Simulation summary

orthorhombic Ba3ZrSn2O9 (space group No. 65) | DFT (r2SCAN) | cell volume 431.6 Å³ | number of atoms in the cell 30
InAlO3 (space group P63/mmc) | SevenNet-0+D3(BJ) (machine-learned potential) | unit cell volume (10 atoms) 110.6 Å³
Ti3MoFe2 (space group P4/mmm) | MACE-MPA-0 (machine-learned potential) | unit-cell volume (Z = 1) 84.03 Å³
Sc3Ir2Cu (space group Cmmm) | DFT (PBEsol) | cell volume V 195.9 Å³ | number of formula units Z 2
hexagonal thallium(I) phosphate (space group No. 173) | DFT (PBEsol) | volume of the conventional unit cell (16 atoms) 311.7 Å³
monoclinic TiGa2AlP4 (space group No. 6) | DFT (PBE) | volume of the unit cell 170.8 Å³ | number of formula units Z 1 | volume per atom 21.35 Å³
monoclinic Ba2Cm(BO3)2Cl (space group No. 11) | DFT (r2SCAN) | unit cell volume (24 atoms) 400.3 Å³ | volume per atom 16.68 Å³
orthorhombic PdAsSe (space group No. 71) | PBE+D3(BJ) | unit-cell volume 215.0 Å³ | number of formula units Z 4
Zr2GaSb3 (space group P-4m2) | DFT (r2SCAN) | conventional cell volume 135.5 Å³ | number of atoms in the cell 6 | volume per atom 22.59 Å³
PtS2Cl8 (space group P21/c) | r²SCAN+rVV10 | unit cell volume 533.9 Å³ | number of atoms in the cell 22 | volume per atom 24.27 Å³
triclinic MnSb2SiO6 (space group No. 2) | r²SCAN+U | unit cell volume 1306 Å³ | number of formula units Z 8 | volume per atom 16.32 Å³
cubic Zr4Rh4AsP3 (space group No. 215) | DFT (r2SCAN) | unit cell volume 214.7 Å³ | number of formula units Z 1 | volume per atom 17.90 Å³
trigonal SrMnWO6 (space group No. 149) | r²SCAN+U | conventional cell volume 120.1 Å³ | number of atoms in the cell 9 | volume per atom 13.35 Å³
rhombohedral Ru2CoIrSi8 (space group No. 160) | SevenNet-l3i5 (machine-learned potential) | conventional cell volume (hexagonal axes) 521.5 Å³ | number of atoms in the cell 36
cubic Ta3Ag (space group No. 221) | PET-OMat-S (machine-learned potential) | cell volume 71.94 Å³ | number of formula units Z 1 | volume per atom 17.99 Å³
tetragonal Zr5Ti3Co2Ag6 (space group No. 107) | EAM (force field) | unit cell volume 584.4 Å³ | number of atoms in the cell 32
rock-salt lead selenide (space group No. 225) | GFN1-xTB (tight binding) | volume of the unit cell (Z = 4) 207.8 Å³
cubic zirconium (space group No. 225) | DFT (PBE) | cell volume 92.86 Å³ | number of atoms in the cell 4 | volume per atom 23.21 Å³
tetragonal URu2Si2 (space group No. 139) | r²SCAN+rVV10 | cell volume (10 atoms) 164.2 Å³
Rb2Al2SnSi (space group P4mm) | DFT (r2SCAN) | unit cell volume 177.2 Å³ | number of atoms in the cell 6 | volume per atom 29.53 Å³
NaCuCdS2 (space group P3m1) | DFT (r2SCAN) | cell volume V 100.1 Å³ | number of formula units Z 1 | volume per atom 20.02 Å³
rhombohedral Y3GaAl3P7 (space group No. 160) | DFT (r2SCAN) | volume of the unit cell (hexagonal axes, 42 atoms) 1033 Å³
La2Pt4AgGa3 (space group P-4m2) | DFT (PBEsol) | volume of the unit cell (Z = 1) 192.6 Å³ | volume per atom 19.26 Å³
tetragonal InGa2 (space group No. 139) | r²SCAN+SOC (remark: doubtful: the k-mesh, or the interpolation on it, may be too coarse) | conventional cell volume (6 atoms) 125.4 Å³
orthorhombic PdNi5GeSi5 (space group No. 25) | DFT (PBEsol) | unit cell volume 144.4 Å³ | number of atoms in the cell 12 | volume per atom 12.04 Å³
orthorhombic V5Mn6Si (space group No. 65) | MACE-MPA-0 (machine-learned potential) | unit cell volume 282.9 Å³ | number of formula units Z 2 | volume per atom 11.79 Å³
cubic ScAlF6 (space group No. 225) | DFT (PBEsol) | cell volume 444.2 Å³ | number of atoms in the cell 32
monoclinic Ca2MnTaO6 (space group No. 11) | hybrid DFT (HSE06) | unit cell volume 235.2 Å³ | number of formula units Z 2
CoPt2Te4 (space group C2/m) | r²SCAN+rVV10 | volume of the unit cell (Z = 4) 642.0 Å³ | volume per atom 22.93 Å³
orthorhombic In3AsSb2 (space group No. 25) | DFT (PBEsol) | volume of the conventional unit cell (Z = 2) 388.9 Å³
CrNi2Ga (space group Pm-3m) | DFT (PBEsol) (remark: not the ground state) | unit cell volume (16 atoms) 187.1 Å³
tetragonal Cs2ThBr5I (space group No. 107) | PBE0 | volume of the unit cell (Z = 2) 792.6 Å³